At the PET-OMAD-S (machine-learned potential) level, TiWB2 in Pmc21, orthorhombic shows a cell volume (8 atoms) of 81.19 Å³.
According to PET-MAD-S 1.6 (machine-learned potential), Ga5P3Sb2 in R3m, rhombohedral has a unit cell volume (hexagonal axes) of 704.9 Å³, a number of atoms in the cell of 30 and a volume per atom of 23.50 Å³.
At the r2SCAN level, RbTiTaO5 in P21/m shows a volume of the unit cell (16 atoms) of 249.9 Å³.
According to r2SCAN, BaRh3Cd2 in P6/mmm, hexagonal has a volume of the unit cell (Z = 1) of 123.0 Å³ and a volume per atom of 20.50 Å³.
According to r2SCAN, LaRuSn in C2/m, monoclinic has a unit cell volume of 289.8 Å³ and a number of atoms in the cell of 12.
According to r2SCAN, LiMn3Te4 in P-43m has a volume of the unit cell of 248.2 Å³ and a number of formula units Z of 1.
According to r2SCAN, Co3Ni5 in Cmmm, orthorhombic has a cell volume (Z = 2) of 169.9 Å³.
At the GFN1-xTB (tight binding) level, SiSn in P-6m2, hexagonal shows a unit cell volume of 109.1 Å³ and a number of atoms in the cell of 4.
According to r2SCAN+D3(BJ), Ag2BrI3 in Pm has a conventional cell volume of 195.0 Å³ and a number of formula units Z of 1.
At the GFN1-xTB (tight binding) level, SnGe in F-43m, cubic shows a unit cell volume (8 atoms) of 226.2 Å³.
According to MACE-MPA-0 (machine-learned potential), Ti2Ir3Ru3 in P-3m1, trigonal has a unit cell volume of 229.0 Å³, a number of formula units Z of 2 and a volume per atom of 14.31 Å³.
At the MACE-MPA-0 (machine-learned potential) level, K8Na4P2BiSb in Imm2, orthorhombic shows a conventional cell volume of 1116 Å³ and a number of atoms in the cell of 32.